DFT results

PBEsol gives a neutral barium monovacancy in BaSe3 [Pc] (Se-rich limit, 32-atom supercell) (remark: doubtful) a formation energy E_f of 1.64 eV.
MACE-MPA-0+D3(BJ) (machine-learned potential) predicts that neutral interstitial helium in KHO [P21/c] (24-atom supercell, elemental reference states) has a formation energy E_f of 0.14 eV.
r²SCAN gives a neutral nitrogen monovacancy in CaZr20Nb6N27 [R-3m] (N-rich) a formation energy E_f of 2.83 eV.
vdW-DF gives a neutral potassium monovacancy in KZnSb [P-6m2] (24-atom supercell, elemental reference states) (remark: doubtful) a formation energy E_f of 2.30 eV.
r²SCAN gives a neutral B vacancy in Ru2B3 [P63/mmc] (site 2c at 1/3 2/3 0.25, B-rich) a formation energy E_f of 0.69 eV.
r²SCAN gives a neutral Ag interstitial in Ag4Cu3 [R3m] (28-atom cell, Ag-rich) a formation energy E_f of 1.80 eV.
PBEsol gives a neutral scandium monovacancy in Sc2AgGa [Fm-3m] (32-atom supercell, elemental reference states) a formation energy E_f of 2.28 eV.
rVV10 gives neutral antimony on the germanium site in GaGeSb [P-3m1] (24-atom supercell, elemental reference states) (remark: doubtful: it includes the strain energy of another functional's geometry) a formation energy E_f of 0.88 eV.
HSE06 gives a neutral aluminum monovacancy in AuCu3-type UAl3 (U-rich limit, 32-atom supercell) (remark: doubtful: it includes the strain energy of another functional's geometry) a formation energy E_f of 1.87 eV.
r²SCAN predicts that a neutral silicon monovacancy in Ge2SiO6 [C2/c] (Si-rich) has a formation energy E_f of 11.48 eV.
r²SCAN predicts that a neutral silicon monovacancy in TiGeSi [C2/c] (Si-rich) (remark: ends as Ge on Si's site beside a vacancy of Ge) has a formation energy E_f of 1.80 eV.
SOGGA predicts that a neutral niobium monovacancy in TaNb4Si3 [C2/c] (32-atom supercell, elemental reference states) (remark: doubtful: it includes the strain energy of another functional's geometry) has a formation energy E_f of 3.81 eV.
r²SCAN+rVV10 predicts that a neutral bromine monovacancy (next to 1 Mn and 2 V) in V2MnBr6 [C2/m] (27-atom supercell, elemental reference states) (remark: not the ground state) has a formation energy E_f of 4.24 eV.
SevenNet-0 (machine-learned potential) gives a neutral platinum monovacancy (4-fold site) in Ca2TiPt3Si4 [P-4m2] (30-atom supercell, elemental reference states) a formation energy E_f of 3.32 eV.
r²SCAN gives a neutral niobium monovacancy in lacunar spinel GaNb4S8 (Nb-rich) a formation energy E_f of 3.26 eV.
PET-MAD-S 1.6 (machine-learned potential) predicts that a neutral Se-on-Si antisite in ThSiSe [I4/mmm] (30-atom cell, from the pure elements) has a formation energy E_f of -1.83 eV.